Calculations on WCrRh6 in P4/mmm, tetragonal with r2SCAN + SOC yield a magnetic anisotropy energy density of -0.45 MJ/m³, a magnetocrystalline energy of -0.31 meV per magnetic atom and a spin contribution to the magnetization of 0.24 T.
Calculations on LaRu2Al2B in P4/mmm, tetragonal with DFT (r2SCAN) yield an ε1 at 633 nm of 6.2 and an ε2 at 633 nm of 13.
With hybrid DFT (HSE06), we obtain for Sb3AsTe6 in P21/m, monoclinic a calculated minimum direct band gap of 0.47 eV, a calculated electronic band gap Eg with SOC included of 0.30 eV and a calculated spin-orbit-corrected direct band-gap energy of 0.37 eV.
Experimentally, unstrained KNbO3 (orthorhombic, Amm2) has a thermal conductivity of 4 W/(m K). With DFT (PBEsol), we obtain for rhombohedral perovskite KNbO3 (+4.5% axial strain in the [11-20] direction) a lowest zone-center optical phonon frequency (negative if imaginary) of 148.2 1/cm, a directionally averaged lattice thermal conductivity κL at 300 K of 7.522 W/m·K and a mean phonon thermal conductivity κph at 300 K, excluding phonon-isotope scattering of 7.557 W/m·K.